D03 Fe3Co, dilute-limit Sn incorporation | r²SCAN (remark: it replaces Co; with a chemical potential of -0.46 eV for the replaced atom) | heat of solution from its element: 0.77 eV
orthorhombic AgPdRhO4 (Imma) | HSE06 with spin–orbit coupling | undoped carriers of each sign (600 K): 2.3e+15 per cm³ | undoped carriers of each sign (900 K): 2.9e+17 per cm³